r2SCAN predicts that Y3Cu4Si2 (P-62m) has an electric field gradient V$_{zz}$ at Y of 4.61 ×10²¹ V/m², an Y-site field-gradient asymmetry parameter of 0.76, an electric field gradient V$_{zz}$ at Si of -3.94 ×10²¹ V/m² and a Si-site field-gradient asymmetry parameter of 0.00.
r2SCAN predicts that In$_5$MgSc$_2$ (Pbam, orthorhombic) has an electric field gradient V$_{zz}$ at Sc of 0.10 ×10²¹ V/m², a Sc-site field-gradient asymmetry parameter of 0.29, a magnitude of the Sc quadrupole coupling constant of 0.539 MHz, a Sc NQR frequency ν$_{NQR}$ (highest line) of 0.115 MHz, an electric field gradient V$_{zz}$ at Mg of 0.75 ×10²¹ V/m² and a Mg-site field-gradient asymmetry parameter of 0.29.
r²SCAN+rVV10 gives AgBaBi$_3$ (Pmn2$_1$, orthorhombic) an electric field gradient V$_{zz}$ at Ba of 5.46 ×10²¹ V/m², a Ba-site field-gradient asymmetry parameter of 0.72, a magnitude of the Ba quadrupole coupling constant of 31.2 MHz, a Ba NQR frequency ν$_{NQR}$ (highest line) of 16.9 MHz, an electric field gradient V$_{zz}$ at Ag of 3.33 ×10²¹ V/m² and an Ag-site field-gradient asymmetry parameter of 0.71.
r2SCAN predicts that Ca$_3$Ga$_2$Zn$_2$ (Pbcm, orthorhombic) has an electric field gradient V$_{zz}$ at Zn of 5.40 ×10²¹ V/m², a Zn-site field-gradient asymmetry parameter of 0.14, a magnitude of the Zn quadrupole coupling constant of 15.9 MHz and a Zn NQR frequency ν$_{NQR}$ (highest line) of 4.76 MHz.
r²SCAN+U gives tetragonal perovskite CrO$_3$Sr an electric field gradient V$_{zz}$ at Sr of -2.26 ×10²¹ V/m², a Sr-site field-gradient asymmetry parameter of 0.00, a magnitude of the Sr quadrupole coupling constant of 16.6 MHz, a Sr NQR frequency ν$_{NQR}$ (highest line) of 2.77 MHz, an electric field gradient V$_{zz}$ at Cr of -6.48 ×10²¹ V/m² and a Cr-site field-gradient asymmetry parameter of 0.01.
r2SCAN predicts that Ga$_2$Ti$_6$Zn (C2/m, monoclinic) has an electric field gradient V$_{zz}$ at Zn of -1.38 ×10²¹ V/m², a Zn-site field-gradient asymmetry parameter of 0.65, a magnitude of the Zn quadrupole coupling constant of 4.06 MHz, a Zn NQR frequency ν$_{NQR}$ (highest line) of 1.14 MHz, an electric field gradient V$_{zz}$ at Ga of 7.81 ×10²¹ V/m² and a Ga-site field-gradient asymmetry parameter of 0.60.
r2SCAN gives RhPdGa2 (P4/mmm) an electric field gradient V$_{zz}$ at Ga of -2.36 ×10²¹ V/m², a Ga-site field-gradient asymmetry parameter of 0.00, a magnitude of the Ga quadrupole coupling constant of 9.78 MHz and a Ga NQR frequency ν$_{NQR}$ (highest line) of 4.89 MHz.
r2SCAN gives CoPt$_2$Zn (Cmmm, orthorhombic) an electric field gradient V$_{zz}$ at Co of -4.39 ×10²¹ V/m², a magnitude of the Co quadrupole coupling constant of 44.6 MHz, a Co NQR frequency ν$_{NQR}$ (highest line) of 9.15 MHz, an electric field gradient V$_{zz}$ at Zn of -2.44 ×10²¹ V/m² and a Zn-site field-gradient asymmetry parameter of 0.65.
r2SCAN gives GeMn$_2$ (P6$_3$/mmc, hexagonal) an electric field gradient V$_{zz}$ at Ge of -3.73 ×10²¹ V/m², a Ge-site field-gradient asymmetry parameter of 0.91, a magnitude of the Ge quadrupole coupling constant of 17.7 MHz and a Ge NQR frequency ν$_{NQR}$ (highest line) of 2.74 MHz.
r2SCAN predicts that CuHf$_3$ (P4/mmm, tetragonal) has an electric field gradient V$_{zz}$ at Cu of -2.69 ×10²¹ V/m², a Cu-site field-gradient asymmetry parameter of 0.00, a magnitude of the Cu quadrupole coupling constant of 14.3 MHz and a Cu NQR frequency ν$_{NQR}$ (highest line) of 7.16 MHz.
r2SCAN gives Al$_3$C$_4$Hf$_2$ (P6$_3$/mmc, hexagonal) an electric field gradient V$_{zz}$ at Hf of -0.30 ×10²¹ V/m², a Hf-site field-gradient asymmetry parameter of 0.00, a magnitude of the Hf quadrupole coupling constant of 24.4 MHz and a Hf NQR frequency ν$_{NQR}$ (highest line) of 5.23 MHz.
r2SCAN gives AgF$_6$IrSr (P$\bar{3}$1c, trigonal) an electric field gradient V$_{zz}$ at Ag of 8.72 ×10²¹ V/m², an Ag-site field-gradient asymmetry parameter of 0.00, an electric field gradient V$_{zz}$ at Sr of 8.61 ×10²¹ V/m², a Sr-site field-gradient asymmetry parameter of 0.00, a magnitude of the Sr quadrupole coupling constant of 63.5 MHz and a Sr NQR frequency ν$_{NQR}$ (highest line) of 10.6 MHz.
r²SCAN+rVV10 predicts that As$_3$GaRb$_6$ (P2$_1$/m, monoclinic) has an electric field gradient V$_{zz}$ at Ga of 13.9 ×10²¹ V/m², a Ga-site field-gradient asymmetry parameter of 0.19, a magnitude of the Ga quadrupole coupling constant of 57.5 MHz and a Ga NQR frequency ν$_{NQR}$ (highest line) of 28.9 MHz.
r2SCAN predicts that Cu$_4$Ge$_3$InLa$_2$ (P$\bar{4}$m2, tetragonal) has an electric field gradient V$_{zz}$ at La of 6.30 ×10²¹ V/m², a La-site field-gradient asymmetry parameter of 0.64, a magnitude of the La quadrupole coupling constant of 31.4 MHz, a La NQR frequency ν$_{NQR}$ (highest line) of 6.43 MHz, an electric field gradient V$_{zz}$ at In of -15.5 ×10²¹ V/m² and an In-site field-gradient asymmetry parameter of 0.00.
r²SCAN+rVV10 gives AsLa$_6$S$_2$Sb$_3$ (C2/m, monoclinic) an electric field gradient V$_{zz}$ at As of 1.19 ×10²¹ V/m², an As-site field-gradient asymmetry parameter of 0.88, a magnitude of the As quadrupole coupling constant of 8.96 MHz, an As NQR frequency ν$_{NQR}$ (highest line) of 5.03 MHz, an electric field gradient V$_{zz}$ at S of -1.06 ×10²¹ V/m² and a S-site field-gradient asymmetry parameter of 0.38.
r2SCAN predicts that AlPt$_2$SbZr$_2$ (I$\bar{4}$2d, tetragonal) has an electric field gradient V$_{zz}$ at Zr of -4.17 ×10²¹ V/m², a Zr-site field-gradient asymmetry parameter of 0.93, a magnitude of the Zr quadrupole coupling constant of 17.8 MHz, a Zr NQR frequency ν$_{NQR}$ (highest line) of 4.76 MHz, an electric field gradient V$_{zz}$ at Al of -0.093 ×10²¹ V/m² and an Al-site field-gradient asymmetry parameter of 0.00.
r2SCAN predicts that Ag$_2$Ga$_3$Sc$_2$ (Cmcm, orthorhombic) has an electric field gradient V$_{zz}$ at Ag of -6.76 ×10²¹ V/m² and an Ag-site field-gradient asymmetry parameter of 0.78.
r2SCAN predicts that CuOSeSr (P6$_3$mc, hexagonal) has an electric field gradient V$_{zz}$ at Sr of 9.63 ×10²¹ V/m², a Sr-site field-gradient asymmetry parameter of 0.00, a magnitude of the Sr quadrupole coupling constant of 71.0 MHz, a Sr NQR frequency ν$_{NQR}$ (highest line) of 11.8 MHz, an electric field gradient V$_{zz}$ at Cu of -1.78 ×10²¹ V/m² and a Cu-site field-gradient asymmetry parameter of 0.00.
r2SCAN gives AlTaY (P4/nmm, tetragonal) an electric field gradient V$_{zz}$ at Al of -0.79 ×10²¹ V/m², an Al-site field-gradient asymmetry parameter of 0.00, a magnitude of the Al quadrupole coupling constant of 2.82 MHz and an Al NQR frequency ν$_{NQR}$ (highest line) of 0.845 MHz.
r2SCAN predicts that C-type Dy$_2$O$_3$ has an electric field gradient V$_{zz}$ at O of 1.41 ×10²¹ V/m², an O-site field-gradient asymmetry parameter of 0.57, a magnitude of the O quadrupole coupling constant of 0.875 MHz and an O NQR frequency ν$_{NQR}$ (highest line) of 0.248 MHz.
r2SCAN gives Rb2PaNpO6 (P4/mmm) an electric field gradient V$_{zz}$ at Rb of -0.01 ×10²¹ V/m², a Rb-site field-gradient asymmetry parameter of 0.00, a magnitude of the Rb quadrupole coupling constant of 0.031 MHz and a Rb NQR frequency ν$_{NQR}$ (highest line) of 0.015 MHz.
r²SCAN+rVV10 gives Al$_4$GaSb$_5$ (Imm2, orthorhombic) an electric field gradient V$_{zz}$ at Ga of 0.049 ×10²¹ V/m², a Ga-site field-gradient asymmetry parameter of 0.59, a magnitude of the Ga quadrupole coupling constant of 0.203 MHz and a Ga NQR frequency ν$_{NQR}$ (highest line) of 0.107 MHz.
r²SCAN+rVV10 gives AsLa$_2$S (R$\bar{3}$m, rhombohedral) an electric field gradient V$_{zz}$ at La of 0.93 ×10²¹ V/m², a La-site field-gradient asymmetry parameter of 0.00, a magnitude of the La quadrupole coupling constant of 4.65 MHz, a La NQR frequency ν$_{NQR}$ (highest line) of 0.995 MHz, an electric field gradient V$_{zz}$ at As of 1.22 ×10²¹ V/m² and an As-site field-gradient asymmetry parameter of 0.00.
r²SCAN+U predicts that CuO$_4$Pd$_2$ (Fd$\bar{3}$m, cubic) has an electric field gradient V$_{zz}$ at Cu of 0.00 ×10²¹ V/m², an electric field gradient V$_{zz}$ at O of -1.97 ×10²¹ V/m², an O-site field-gradient asymmetry parameter of 0.00, a magnitude of the O quadrupole coupling constant of 1.22 MHz and an O NQR frequency ν$_{NQR}$ (highest line) of 0.366 MHz.